At the PBEsol level, Al2 As1 Ga1 Sb2 [P3m1] shows a unit-cell volume of 162.9 Å³ and a number of atoms in the cell of 6.

According to r2SCAN, Cs12Ag6F19 [P-1] has a unit-cell volume (Z = 1) of 848.8 Å³.

At the PET-OMAD-S (machine-learned potential) level, cinnabar-phase HgSe shows a unit-cell volume of 137.4 Å³ and a number of atoms in the cell of 6.

According to PBEsol, Ge1 Si1 [Pmma] has a unit-cell volume of 85.16 Å³ and a number of formula units Z of 2.